Ca3VO4 (space group Pm-3m); DFT-PBEsol; cell volume (8 atoms) 99.11 Å³; volume per atom 12.39 Å³
Fe2MnPd2Pt (space group C2/m); PET-OMat-S (machine-learned potential); cell volume (Z = 2) 171.1 Å³
In3MgSc4 (space group Pmma); DFT-r2SCAN; cell volume 357.8 Å³; number of formula units Z 2
BiCuS2 (space group Pnma); rev-vdW-DF2; cell volume (Z = 4) 352.2 Å³; volume per atom 22.01 Å³
TiTa8 (space group I4/mmm); EAM (force field); cell volume 323.6 Å³; number of atoms in the cell 18; volume per atom 17.98 Å³
Mo8Si15As (space group P4mm); DFT-r2SCAN; cell volume 323.8 Å³; number of atoms in the cell 24
Co3NiRu2 (space group Pm); PET-OMat-S (machine-learned potential); cell volume 142.4 Å³; number of atoms in the cell 12
N4Ti3 (space group Cmmm); DFT-r2SCAN; cell volume (14 atoms) 146.7 Å³
Cu3SiS4 (space group I-42m); DFT-r2SCAN; cell volume 278.7 Å³; number of formula units Z 2; volume per atom 17.42 Å³
SiB6 (space group Pm-3m); DFT-PBE; cell volume 70.56 Å³; number of formula units Z 1; volume per atom 10.08 Å³
AlIn5NP5 (space group Cm); DFT-PBEsol; cell volume (Z = 2) 544.0 Å³
Cr2IrRu5 (space group I4/mmm); PET-OMat-S (machine-learned potential) (remark: not the ground state); cell volume (16 atoms) 215.2 Å³; volume per atom 13.45 Å³
Fe2InTm (space group Fm-3m); DFT-PBEsol; cell volume (Z = 4) 260.6 Å³; volume per atom 16.29 Å³
Pb4Se2SnTe3 (space group Imm2); DFT-PBEsol; cell volume (Z = 2) 620.3 Å³; volume per atom 31.02 Å³
Mn2Te4Ti (space group C2/m); DFT-r2SCAN; cell volume (Z = 2) 364.7 Å³
Zr8Fe2InGa5 (space group I4/mmm); DFT-r2SCAN; cell volume 588.8 Å³; number of formula units Z 2
Ag2O4S (space group I-42m); DFT-r2SCAN; cell volume (Z = 2) 211.1 Å³
TiTa (space group P21/m); DFT-r2SCAN; cell volume 70.58 Å³; number of formula units Z 2
RbO3F (space group R3m); DFT-r2SCAN (remark: doubtful); cell volume (hexagonal axes) 283.0 Å³; number of formula units Z 3
AgCd2GaTe4 (space group I-42m); Hartree-Fock; cell volume 585.1 Å³; number of formula units Z 2; volume per atom 36.57 Å³
Al2As3In (space group Cmc2_1); DFT-r2SCAN; cell volume 588.9 Å³; number of atoms in the cell 24
GaGe2InTe5 (space group P3m1); DFT (LDA); cell volume 235.1 Å³; number of atoms in the cell 9
InRh3 (space group Pm-3m); vdW-DF; cell volume (4 atoms) 65.58 Å³; volume per atom 16.40 Å³
CoNi5O6 (space group P-3m1); PET-OMat-S (machine-learned potential); cell volume (12 atoms) 114.1 Å³